Q: What does PET-MAD-S 1.6 (machine-learned potential) give for trigonal Al2AsSb in P3m1?
A: The volume of the unit cell is 104.8 Å³ and the number of formula units Z is 1.

Q: What does HSE06 give for rhombohedral Sc4S in R-3m?
A: The volume of the unit cell (hexagonal axes) is 341.6 Å³, the number of atoms in the cell is 15 and the volume per atom is 22.77 Å³.

Task: estimate the SevenNet-l3i5 (machine-learned potential) result for orthorhombic HfZr2Pt2NiAl3 in Imm2.
Answer: volume of the unit cell 621.0 Å³ and number of formula units Z 4

Q: What does PET-OMAD-S (machine-learned potential) give for trigonal GaAlNP in P3m1?
A: The volume of the unit cell (4 atoms) is 60.02 Å³ and the volume per atom is 15.00 Å³.

Q: What does r2SCAN give for monoclinic Ba2Cu4USe6 in P21/c?
A: The volume of the unit cell is 615.9 Å³ and the number of formula units Z is 2.

Task: estimate the PBEsol result for monoclinic AlIn3S4 in Pm.
Answer: volume of the unit cell 179.1 Å³ and number of formula units Z 1

Q: What does MACE-MPA-0 (machine-learned potential) give for Pb2BiTaO6 in Amm2?
A: The volume of the unit cell is 351.4 Å³, the number of atoms in the cell is 20 and the volume per atom is 17.57 Å³.

Q: What does PBE give for tetragonal HfTaIr6 in P4/mmm?
A: The volume of the unit cell is 122.8 Å³ and the number of atoms in the cell is 8.

Task: estimate the PET-MAD-S 1.6 (machine-learned potential) result for ferroelectric LiTaO3 in R3c.
Answer: volume of the unit cell (hexagonal axes, 30 atoms) 314.3 Å³

Q: What does MACE-MPA-0 (machine-learned potential) give for rhombohedral Mg3ZnGe8 in R-3m?
A: The volume of the unit cell (hexagonal axes) is 752.8 Å³ and the number of atoms in the cell is 36.

Q: What does PBEsol give for orthorhombic MgCu2SiS2Se2 in Fmm2?
A: The volume of the unit cell is 633.8 Å³ and the number of formula units Z is 4.

Q: What does r2SCAN+rVV10 give for trigonal CsAgZn12Al2 in P321?
A: The volume of the unit cell (Z = 1) is 294.6 Å³ and the volume per atom is 18.41 Å³.